Ta2V4FeIr (space group Pm), +0.5% uniaxial strain along [010] by HSE06 → calculated band gap 0.00 eV
CaCu₂ (space group Imma, #74), lattice parameters set to CaAu₂ values by HSE06 → lowest optical phonon at the zone centre (negative if imaginary) -28.63 cm⁻¹